Simulation summary

Compound, Space group, Case, Functional, Cleavage energy Ecl [J/m^2]
Ni₂BiS (nickel bismuth sulfide), "Pmma, no. 51", "nanosheet, layer number N = 1", rev-vdW-DF2, 0.5
SbAt3, R-3, "sheet, 3 layers", optB88-vdW, 0.3
LaH₂I, "P-3m1, no. 164", "nanosheet, 2 monolayers", PBEsol+D3, 0.4
B₇N₄P₃, "Cm, no. 8", "nanosheet, 2 monolayers", HSE06+D3, 0.3
Mn₂SnS₆ (manganese tin sulfide), "C2/m, no. 12", "nanosheet, layer number N = 1", rVV10, 0.4
HfZrSSe3, Cm, "sheet, 1 layer", rev-vdW-DF2, 0.3
In₄Se₃S, "Pm, no. 6", "nanosheet, layer number N = 1", PET-MAD-S 1.6+D3(BJ) (machine-learned potential), 0.3
IrSnSe4, C2/m, "sheet, 1 layer", r2SCAN+D3(BJ), 0.5
ZrBrCl, "P2₁/m, no. 11", "nanosheet, 2 monolayers", r2SCAN+D3(BJ), 0.3
In3Ga3STe5, Cm, "sheet, 1 layer", r2SCAN+D3(BJ), 0.3
TiMo2S6, Cm, "sheet, 1 layer", r2SCAN+rVV10, 0.4
Hf2TiSe6, P-31m, "sheet, 1 layer", rVV10, 0.4
Fe₂NiTe₂ (iron nickel telluride), "Ibam, no. 72", "nanosheet, layer number N = 1", r2SCAN+D3(BJ), 0.4
CuS2C2O6F6, P-1, "sheet, 1 layer", rVV10, 0.2
ZrSn₂S₂Se₄, "Cm, no. 8", "nanosheet, layer number N = 1", r2SCAN+D3(BJ), 0.3
Hf₃S₅Te, "P31m, no. 157", "nanosheet, layer number N = 1", HSE06+D3, 0.2
La₂SeF₂Cl₂, "R-3m, no. 166", "nanosheet, 2 monolayers", PET-MAD-S 1.6+D3(BJ) (machine-learned potential), 0.3
HfPt₂Se₃Te₃, "Cm, no. 8", "nanosheet, layer number N = 1", r2SCAN+D3(BJ), 0.4
Sn₃S₅Se, "P31m, no. 157", "nanosheet, layer number N = 1", rVV10, 0.4
Si2Se, Cmcm, "sheet, 2 layers", rVV10, 0.4